1. Sc2InC (P63/mmc): r2SCAN meta-GGA unit cell volume (8 atoms) 148.5 Å³
2. Al5Co (Pmmm, #47): EAM (force field) unit cell volume (6 atoms) 93.86 Å³
3. BaO6PbTi2 (Cm, #8): GGA-PBE unit cell volume 268.2 Å³, number of formula units Z 2
4. GaH4InNa2 (Amm2, #38): PBEsol+D3 unit cell volume 247.4 Å³, number of formula units Z 2
5. CaGa5PdPt (Imm2, #44): SevenNet-l3i5 (machine-learned potential) unit cell volume (Z = 2) 297.2 Å³, volume per atom 18.58 Å³
6. InOW (P-3, #147): r2SCAN meta-GGA unit cell volume (Z = 24) 1216 Å³, volume per atom 16.89 Å³
7. AuCl2K (C2/m, #12): HSE06 hybrid DFT unit cell volume (8 atoms) 314.1 Å³
8. Al7Ni (C2/m, #12): GGA-PBEsol unit cell volume (16 atoms) 239.5 Å³, volume per atom 14.97 Å³
9. CdCu2Se2SiTe2 (Fmm2, #42): r2SCAN meta-GGA unit cell volume (Z = 4) 804.2 Å³
10. La2MnO6Ru (Fm-3m, #225): PET-OMat-S (machine-learned potential) unit cell volume 511.3 Å³, number of atoms in the cell 40, volume per atom 12.78 Å³
11. K3NpPu3Se8 (R-3m, #166): r2SCAN+rVV10 unit cell volume (hexagonal axes, Z = 3) 1429 Å³
12. Be2TiO4 (C2/c): r2SCAN meta-GGA unit cell volume 234.1 Å³, number of formula units Z 4
13. Se (Pbam, #55): PBE+D3(BJ) unit cell volume 93.20 Å³, number of atoms in the cell 4
14. CN3NbTa3 (Pm, #6): DFT-LDA unit cell volume 85.08 Å³, number of formula units Z 1
15. Cl8MnTl6 (Fm-3m, #225): r2SCAN+U+rVV10 unit cell volume (60 atoms) 1979 Å³, volume per atom 32.99 Å³
16. Au4Ba3Mg7 (C2/m, #12): r2SCAN meta-GGA unit cell volume 735.0 Å³, number of atoms in the cell 28